{"formula": "InFeO2Cl2", "sg": "#25", "xc": "r2SCAN+U+rVV10", "energy above hull [meV/atom]": 72, "density [g/cm³]": 4.24}
{"formula": "ZnCd3Mg2S6", "sg": "#10", "case": "-1% uniaxial deformation along [001]", "xc": "PET-OMat-S (machine-learned potential)", "energy relative to the unstrained cell [meV/atom]": 0.542, "uniaxial stress, positive in tension [GPa]": -0.872}
{"formula": "Ir4BaS8", "sg": "#12", "xc": "DFT-r2SCAN", "elastic constant (C11) [GPa]": 168, "elastic constant (C12) [GPa]": 83.0, "elastic constant (C13) [GPa]": 79.7, "elastic constant (C22) [GPa]": 243, "elastic constant (C23) [GPa]": 66.1, "elastic constant (C33) [GPa]": 203}
{"formula": "AlAg3Mg2", "sg": "#65", "xc": "DFT-r2SCAN", "elastic constant (C44) [GPa]": 62.4, "elastic constant (C55) [GPa]": 65.0, "elastic constant (C66) [GPa]": 16.4}
{"formula": "CaFe3O13P3", "sg": "#11", "case": "neutral Va_O, Wyckoff position 2e at (0.12, 0.25, 0.09), O-rich limit", "xc": "r2SCAN+U", "change of net moment [μB]": 0.0}
{"formula": "Pd8HgLiSr4Sb6", "sg": "#121", "xc": "TM", "remark": "doubtful: it includes the strain energy of another functional's geometry", "formation energy [eV per atom]": -0.74}
{"formula": "IrSr3LiO6(110) surface", "sg": "#15", "case": "terminated by O over LiSr, from the bulk band edges", "xc": "DFT-HSE06", "surface ionization energy [eV]": 4.93}
{"formula": "InGaP2(001)–VNi2Ga interface", "xc": "r2SCAN with HSE06 band edges", "remark": "this method failed its lab check", "electron barrier [eV]": 0.54, "hole barrier [eV]": 1.20}
{"formula": "ZnCN2", "sg": "I-42d", "case": "N on Zn's site", "xc": "DD-RSH-CAM", "zero phonon line (electron capture at charge 0) [eV]": 4.18, "relaxation energy (electron capture at charge 0) [eV]": 0.71, "mean phonon energy (electron capture at charge 0) [meV]": 56, "classical barrier to nonradiative capture (electron capture at charge 0) [eV]": 4.20, "emission peak if radiative (electron capture at charge 0) [eV]": 3.46, "emission width at 300 K (electron capture at charge 0) [eV]": 0.53}
{"formula": "cubic LaSn3(110)/orthorhombic TiGe2(111) interface", "xc": "r2SCAN+rVV10", "work of separation [J/m²]": 1.51, "shortest distance across [Å]": 2.68, "contact potential [eV]": -1.08}
{"formula": "Ti2CN", "sg": "#194", "case": "dilute Cu dopant", "xc": "DFT-r2SCAN", "heat of solution of Cu [eV]": 2.88, "heat of solution of Cu at saturation [eV]": 2.88, "change of volume by one atom of Cu [Å³]": 0.7, "excess of the heat at saturation over that from the element [eV]": 0.00}
{"formula": "Mg30NiAlO32", "sg": "P4/mmm", "xc": "r2SCAN+U", "mean Bader basin volume (Mg) [Å³]": 4.5, "mean Bader basin volume (Ni) [Å³]": 10.9, "mean Bader basin volume (Al) [Å³]": 3.2, "mean Bader basin volume (O) [Å³]": 13.9}
{"formula": "InGaP2(001)–YPt3 interface", "xc": "r2SCAN with HSE06 band edges", "remark": "this method failed its lab check", "electron barrier [eV]": 0.83, "hole barrier [eV]": 0.90}
{"formula": "U2CuBa3S9", "sg": "#8", "xc": "r2SCAN+rVV10", "energy above hull [meV/atom]": 47, "cohesive energy [eV/atom]": 5.14, "density [g/cm³]": 5.42, "formation energy with spin-orbit coupling [eV/atom]": -1.787}
{"formula": "PtMnNi2O8", "sg": "#10", "xc": "r2SCAN+U", "elastic constant (C46) [GPa]": -14.1}
{"formula": "C34H18O20Sr5", "sg": "#2", "xc": "r2SCAN+rVV10", "bulk modulus [GPa]": 24}
{"formula": "Sn5Co3Ge", "sg": "#12", "xc": "DFT-r2SCAN", "magnetisation [T]": 0.12, "spin polarisation at Fermi level [%]": 20}
{"formula": "RhFeTi2", "sg": "#225", "xc": "MACE-MPA-0 (machine-learned potential)", "Poisson's ratio (Hill average)": 0.336, "longitudinal speed of sound in a polycrystal [km/s]": 5.872, "transverse speed of sound in a polycrystal [km/s]": 2.916, "elastic Debye temperature [K]": 403.1}
{"formula": "amorphous SnO2", "case": "Br on O's site, mean over sites, Fermi level at the valence band's top, against solid Br2 and O2 molecules", "xc": "DFT-r2SCAN", "remark": "the same calculation in HSE06 failed its lab check; a learned potential made the glass; only 3 of 6 sites gave a value", "formation energy (charge -1) [eV]": 6.24}
{"formula": "MgRuGa", "sg": "Cmcm", "xc": "WC", "volume [Å³ per atom]": 15.8}
{"formula": "Sc2YSb", "sg": "#63", "xc": "r2SCAN+rVV10", "plasma frequency [eV]": 1.07, "rms Fermi velocity [×10⁵ m/s]": 1.44, "resistivity times mean free path [×10⁻¹⁶ Ω m²]": 68.8, "lowest plasma frequency [eV]": 0.91, "highest plasma frequency [eV]": 1.20, "resistivity times mean free path along best axis [×10⁻¹⁶ Ω m²]": 58.5}
{"formula": "Lu2Mo3O12", "sg": "Pbcn", "case": "Mo on Lu's site", "xc": "r2SCAN, against HSE06's band edges", "defect's donor level, below the conduction-band bottom [eV]": 2.27, "defect's acceptor level, above the valence-band top [eV]": 5.19, "defect's deepest level, from the nearer band edge [eV]": 2.43}
{"formula": "PdTiZr", "sg": "#129", "case": "+1.6% equibiaxial strain in (001)", "xc": "DFT-PBEsol", "volume [Å³ per atom]": 17.6}
{"formula": "Sc11Co4Al9", "sg": "Cmmm", "xc": "DFT-r2SCAN", "net magnetic moment [μB per atom]": 0.00}